DFT results

Calculations on HfO₆TiV (No. 102) with r²SCAN+U (remark: the magnetic order is undecided) yield a net magnetic moment of 1.00 μB/formula unit. Calculations on K3La(O2)3 (P213) with HSEsol yield a net magnetic moment of 0.00 μB/formula unit.